Computed values

AM05 run on spinel Co3S4 finished: unit cell volume = 763.3 Å³, number of formula units Z = 8
DFT-PBE run on Zr-Ni-Sn compound Zr2Ni2Sn [P4/mbm] finished: unit cell volume (Z = 2) = 173.7 Å³, volume per atom = 17.37 Å³
DFT-PBEsol run on In4B2N4AsP [Cm] finished: unit cell volume = 345.5 Å³, number of atoms in the cell = 24
DFT-PBEsol run on rubidium lithium copper sulfide (RbLi2CuS2) [I4/mmm] finished: unit cell volume (12 atoms) = 255.9 Å³, volume per atom = 21.32 Å³
DFT-r2SCAN run on calcium iron fluoride (CaFeF5) [Immm] finished: unit cell volume = 207.4 Å³, number of formula units Z = 2
DFT-r2SCAN run on Pd-Pt-Au compound PdPt2Au [P2/m] finished: unit cell volume = 62.72 Å³, number of atoms in the cell = 4
DFT-r2SCAN run on Sc2ZrB4H2 [R-3m] finished: unit cell volume (hexagonal axes) = 261.9 Å³, number of atoms in the cell = 27, volume per atom = 9.700 Å³
MACE-MPA-0 (machine-learned potential) run on ScGaIn2O6 [R3] finished: unit cell volume (hexagonal axes, Z = 3) = 360.6 Å³, volume per atom = 12.02 Å³
DFT-PBEsol run on Cs3BiSbBr9 [P3m1] finished: unit cell volume = 526.1 Å³, number of atoms in the cell = 14, volume per atom = 37.58 Å³
MACE-MPA-0 (machine-learned potential) run on MoSi3C4 [Cm] finished: unit cell volume = 178.9 Å³, number of formula units Z = 2, volume per atom = 11.18 Å³
PBEsol+D3 run on ordered In0.5Ga0.5S [R3m] finished: unit cell volume (hexagonal axes) = 272.8 Å³, number of atoms in the cell = 12
PET-MAD-S 1.6 (machine-learned potential) run on hafnium tantalum carbide (Hf2Ta3C5) [Immm] finished: unit cell volume = 231.9 Å³, number of formula units Z = 2
vdW-DF2 run on Zr2TaSe6 [R-3] finished: unit cell volume (hexagonal axes, 27 atoms) = 736.3 Å³
DFT-PBE run on Ge5Si [Imm2] finished: unit cell volume = 279.4 Å³, number of formula units Z = 2
HSE06+D3 run on SrAl2SnO6 [P-3m1] finished: unit cell volume (Z = 1) = 118.5 Å³
B3LYP run on C14 NbMn2 finished: unit cell volume = 196.3 Å³, number of formula units Z = 4, volume per atom = 16.36 Å³
DFT-r2SCAN run on LaCuAl3 [I4mm] finished: unit cell volume = 196.0 Å³, number of formula units Z = 2
r2SCAN+U run on Sr2GdCu2TaO8 [I4/mcm] finished: unit cell volume (56 atoms) = 697.2 Å³, volume per atom = 12.45 Å³
MACE-MPA-0 (machine-learned potential) run on Y-Ni-Zn compound Y2NiZn [P21/m] finished: unit cell volume = 173.8 Å³, number of atoms in the cell = 8, volume per atom = 21.73 Å³
PBE+D3(BJ) run on BiSb3Se6 [R3m] finished: unit cell volume (hexagonal axes, Z = 3) = 801.2 Å³, volume per atom = 26.71 Å³
DFT-PBEsol run on Sn2CO6 [C222] finished: unit cell volume = 295.0 Å³, number of formula units Z = 2
GFN1-xTB (tight binding) run on Ge5C3 [P-4m2] finished: unit cell volume = 125.5 Å³, number of formula units Z = 1
PET-MAD-S 1.6+D3(BJ) (machine-learned potential) run on zirconium chloride (ZrCl4) [P2/c] finished: unit cell volume = 273.7 Å³, number of formula units Z = 2, volume per atom = 27.37 Å³
SevenNet-l3i5 (machine-learned potential) run on SrCaMgPBi [Cmc21] finished: unit cell volume = 584.2 Å³, number of formula units Z = 4
DFT-PBEsol run on beryllium mercury zinc telluride (Be2Hg2Zn3Te7) [R3m] finished: unit cell volume (hexagonal axes, Z = 3) = 1174 Å³, volume per atom = 27.96 Å³
r2SCAN+D3(BJ) run on SeS2 [R-3m] finished: unit cell volume (hexagonal axes, Z = 3) = 191.6 Å³
CHGNet 0.3.0 (machine-learned potential) run on RhN2 [Pnnm] finished: unit cell volume (6 atoms) = 57.17 Å³
r2SCAN+D4 run on mercury molybdenum oxide (HgMoO4) [P2/c] finished: unit cell volume = 154.7 Å³, number of formula units Z = 2
MACE-MPA-0 (machine-learned potential) run on ordered In0.5Ga0.5Te [I222] finished: unit cell volume = 500.6 Å³, number of atoms in the cell = 16
DFT-HSE06 run on KLiLa5MoTc4O18 [P21] finished: unit cell volume (60 atoms) = 754.2 Å³
DFT-r2SCAN run on MgZn3O2S2 [Pmm2] finished: unit cell volume = 107.8 Å³, number of formula units Z = 1
DFT-PBEsol run on Cu2CdGeSeSTe2 [Cm] finished: unit cell volume (Z = 2) = 388.3 Å³, volume per atom = 24.27 Å³